At the r²SCAN level, monoclinic Rb2Sb4O11 (space group C2/m, monoclinic) shows a unit-cell volume (68 atoms) of 1076 Å³.

At the r²SCAN level, CuCrVS4 (space group Imma) shows a volume of the conventional unit cell (28 atoms) of 477.7 Å³ and a volume per atom of 17.06 Å³.

At the MACE-MPA-0 (machine-learned potential) level, Al3InAs4 (space group P-43m) shows a unit cell volume of 198.1 Å³, a number of atoms in the cell of 8 and a volume per atom of 24.76 Å³.

At the r²SCAN level, tetragonal La3Zr5Ta2 (space group P4/mmm, tetragonal) shows a unit cell volume (Z = 1) of 257.2 Å³.

At the PBE level, orthorhombic Cu6GeGa (space group Pmm2, orthorhombic) shows a cell volume V of 103.3 Å³ and a number of atoms in the cell of 8.

At the r2SCAN+rVV10 level, RbKPtTe2 (space group Imm2) shows a unit-cell volume of 332.3 Å³, a number of formula units Z of 2 and a volume per atom of 33.23 Å³.

According to PBEsol, triclinic InAl2GaN3Sb (space group P1, triclinic) has a unit cell volume (Z = 2) of 247.3 Å³.

At the r²SCAN level, monoclinic Rb2NaOsO6 (space group Cc, monoclinic) shows a unit cell volume of 616.4 Å³, a number of atoms in the cell of 40 and a volume per atom of 15.41 Å³.

According to SevenNet-0 (machine-learned potential), infinite-layer barium cuprate has a conventional cell volume (Z = 1) of 62.51 Å³.

According to PET-OMat-S (machine-learned potential), orthorhombic NbCoAl (space group Pnma, orthorhombic) has a unit cell volume of 175.9 Å³ and a number of atoms in the cell of 12.

At the PBEsol level, rhombohedral SrNi2Ge (space group R-3m, rhombohedral) shows a unit-cell volume (hexagonal axes) of 224.7 Å³, a number of formula units Z of 3 and a volume per atom of 18.73 Å³.

According to r²SCAN, orthorhombic YBiAl2O6 (space group Pmn2_1, orthorhombic) has a cell volume of 210.4 Å³ and a number of atoms in the cell of 20.

At the PBEsol level, rhombohedral Cr5Ga2C3 (space group R-3m, rhombohedral) shows a volume of the conventional unit cell (hexagonal axes) of 308.6 Å³ and a number of formula units Z of 3.

According to PBEsol, monoclinic CsBiN (space group C2/m, monoclinic) has a cell volume of 434.7 Å³ and a number of atoms in the cell of 12.

According to r²SCAN, tetragonal MgCdO2 (space group P4/mmm, tetragonal) has a unit-cell volume (4 atoms) of 46.54 Å³.

According to HSE06, tetragonal TaAgZn2 (space group P4mm, tetragonal) has a unit cell volume (Z = 1) of 63.87 Å³ and a volume per atom of 15.97 Å³.

According to PBEsol, monoclinic Ta2Al3 (space group C2/m, monoclinic) has a cell volume of 162.8 Å³, a number of atoms in the cell of 10 and a volume per atom of 16.28 Å³.

At the r2SCAN+rVV10 level, TlLuMg3S5 (space group Pmm2) shows a volume of the unit cell of 406.2 Å³ and a number of formula units Z of 2.

According to r2SCAN+rVV10, monoclinic YAl3S6 (space group Cc, monoclinic) has a unit-cell volume (40 atoms) of 900.0 Å³.

According to r2SCAN+rVV10, triclinic C14H14NiO16 (space group P-1, triclinic) has a conventional cell volume of 405.4 Å³, a number of atoms in the cell of 45 and a volume per atom of 9.008 Å³.

According to PBEsol, tetragonal Cd2Sn2Se3Te (space group P4mm, tetragonal) has a volume of the conventional unit cell (8 atoms) of 203.1 Å³.

According to HSE06, orthorhombic Zr2Zn3In (space group Pmm2, orthorhombic) has a cell volume of 110.9 Å³, a number of formula units Z of 1 and a volume per atom of 18.49 Å³.

At the PET-OMat-S (machine-learned potential) level, orthorhombic NiAsSe (space group Immm, orthorhombic) (remark: doubtful: it relaxed to a cell whose proportions differ from the given one's by over 8%) shows a conventional cell volume of 238.9 Å³ and a number of atoms in the cell of 12.

According to r²SCAN, tetragonal Sr4Ir4Ga2SiGe (space group I4mm, tetragonal) has a unit cell volume of 559.8 Å³ and a number of formula units Z of 2.